Simulation summary

| Formula | Symmetry | System | Method | Result |
|---|---|---|---|---|
| SrGeO3/KNb0.75Sb0.25O3 on SrTiO3(001) | - | - | a dielectric-dependent hybrid with spin–orbit coupling | hole barrier from the first layer into the second 0.575 eV; theoretical first layer's gap 2.206 eV; theoretical second layer's gap 3.339 eV |
| Sr2PaScAs4 | P2/m, #10 | - | r2SCAN shifted to the HSE06 gap with spin–orbit coupling | theoretical onset above band gap 0.20 eV; onset of direct absorption at 10 per μm 1.44 eV; direct absorption at 589 nm 32 per μm; efficiency of an ideal solar cell 0.5 μm thick by direct absorption 19.3 % |
| lizardite (Mg3Si2O5(OH)4) | P31m, #157 | CB electrons | r2SCAN with spin–orbit coupling | highest power factor over relaxation time (300 K) 3.0 ×10¹⁰ W/(m K² s); highest power factor over relaxation time (600 K) 8.2 ×10¹⁰ W/(m K² s); highest power factor over relaxation time (900 K) 15 ×10¹⁰ W/(m K² s) |
| Ta6V8Ge3C10As3 | Pm | - | DFT-r2SCAN | volume 12.1 Å³/atom |
| WMoO6 | Amm2 | (010) surface, ending in half a plane of O over WMoO2 | DFT-r2SCAN | outer atoms move out from slab middle (O) -0.05 Å |
| Pb2Se5 | P1, #1 | - | HSE06 with spin–orbit coupling | undoped conductivity over relaxation time (third, 300 K) 9.7e-06 ×10¹⁸ per Ω m s; undoped conductivity over relaxation time (third, 600 K) 0.011 ×10¹⁸ per Ω m s; undoped conductivity over relaxation time (third, 900 K) 0.12 ×10¹⁸ per Ω m s |
| La3Ga2AlO9 | P-3m1 | - | DFT-r2SCAN | hole mass (in the ab plane) 1.7 m_e; hole mass (along c) 1.7 m_e |
| MgHg(SeO4)2 | C2/m | - | r2SCAN shifted to the HSE06 gap | refractive index at 589 nm (along b) 1.77; refractive index at 589 nm (at 7° from c) 1.82; refractive index at 589 nm (nearly perpendicular to the bc plane) 1.84 |